Calculated properties

With PET-MAD-S 1.6 (machine-learned potential), we obtain for YScAl2N4 (P2/m) a conventional cell volume (8 atoms) of 84.72 Å³.